DFT results

Task: estimate the r²SCAN+rVV10 result for Ba5Ge2N6 (C2/m).
Answer: calculated minimum direct band gap 1.53 eV

Task: estimate the DFT-HSE06 result for Ra2AmB2O6 (#12).
Answer: calculated minimum direct band gap 0.79 eV

Task: estimate the DFT-HSE06 result for ScOF (#70).
Answer: calculated minimum direct band gap 6.69 eV and calculated Eg^SOC 6.66 eV

Task: estimate the DFT-HSE06 result for ErSI (#59) (remark: 4f levels left out).
Answer: calculated minimum direct band gap 3.46 eV, calculated Eg^SOC 3.27 eV and calculated minimum vertical band gap in the presence of SOC 3.27 eV

Task: estimate the DFT-HSE06 result for ScFeCsSe3 (#63).
Answer: calculated minimum direct band gap 1.77 eV

Q: What does DFT-HSE06 give for ZnRaO2 (#152)?
A: The calculated minimum direct band gap is 3.42 eV, the calculated Eg^SOC is 3.36 eV and the calculated minimum vertical band gap in the presence of SOC is 3.39 eV.

Task: estimate the DFT-HSE06 result for ScCu3Se3 (#148).
Answer: calculated minimum direct band gap 1.83 eV and calculated Eg^SOC 1.60 eV

Task: estimate the DFT-HSE06 result for FeTlF4 (#15).
Answer: calculated minimum direct band gap 3.65 eV and calculated Eg^SOC 3.63 eV